## CaCr₃O(PO₄)₃ [P2₁/m]
r2SCAN+U results
magnetic moment: 0.15 Bohr magnetons per atom

## Zr₃S₄ [Pm3̄m]
r²SCAN results
magnetic moment: 0.00 Bohr magnetons per atom

## Al₃C₂ [P3̄]
r²SCAN results
magnetic moment: 0.00 Bohr magnetons per atom

## Zn4Te3S [P-43m]
r²SCAN results
magnetic moment: 0.00 Bohr magnetons per atom

## Mn₃FeGe₃ [Pmma]
r²SCAN results
magnetic moment: 1.66 Bohr magnetons per atom

## CuAgIrBr6 [R3], +1.2% biaxial strain in the (0001) plane
rVV10 results
remark: doubtful: the smearing may have much effect on the result
magnetic moment: 0.10 Bohr magnetons per atom

## kagome CoSn
r²SCAN results
magnetic moment: 0.00 Bohr magnetons per atom

## Cu2Sb-type MnAlGe [P4/nmm], at 20 GPa
PBEsol+SOC results
magnetic moment: 0.63 Bohr magnetons per atom
observed: MnAlGe (Cu2Sb type, P4/nmm) at ambient pressure: saturation moment per atom = 0.567 μB

## C14 HfMn₂
r2SCAN0 results
remark: in its own antiferromagnetic order
magnetic moment: 0.00 Bohr magnetons per atom

## VCd₇Si₈As₄P₁₂ [P1]
HSE06 results
magnetic moment: 0.00 Bohr magnetons per atom

## MgVO₃ [Cmcm], -3% uniaxial deformation along [001]
r²SCAN results
magnetic moment: 0.20 Bohr magnetons per atom

## Ti₃WGa₂ [P4/mmm]
r²SCAN results
magnetic moment: 0.09 Bohr magnetons per atom

## R-phase titanium nickelide [P3̄]
r²SCAN results
magnetic moment: 0.00 Bohr magnetons per atom

## Cs₃Ac₂NpS₆ [C2/m]
r2SCAN+rVV10 results
magnetic moment: 0.00 Bohr magnetons per atom

## Rb₂MnIr₃O₁₂ [R3̄m]
r²SCAN results
magnetic moment: 0.14 Bohr magnetons per atom

## CrNi4Au3 [I4/mmm]
PBEsol results
magnetic moment: 0.37 Bohr magnetons per atom

## spinel ferrous chromite
vdW-DF-cx results
magnetic moment: 0.14 Bohr magnetons per atom
observed: saturation moment per atom = 0.11 μB (spinel)

## alpha-plutonium disilicide
r²SCAN results
magnetic moment: 0.00 Bohr magnetons per atom

## Ba7Zr(BO3)6 [R-3]
r2SCAN+rVV10 results
magnetic moment: 0.00 Bohr magnetons per atom

## Sc₅Se₆ [C2/m]
r²SCAN results
magnetic moment: 0.00 Bohr magnetons per atom

## LaNiO₄ [P1̄], +1% uniaxial deformation along [001]
PBEsol results
magnetic moment: 0.16 Bohr magnetons per atom

## Ca₃RuFe₂O₉ [P4/mmm], keeping the Sr₃RuFe₂O₉ lattice
PBEsol+SOC results
magnetic moment: 0.50 Bohr magnetons per atom

## Ba₂ScNpSe₆ [P2₁/c]
r2SCAN+rVV10 results
magnetic moment: 0.00 Bohr magnetons per atom

## KMnICl2 [P21/m]
r2SCAN+U+rVV10 results
magnetic moment: 0.00 Bohr magnetons per atom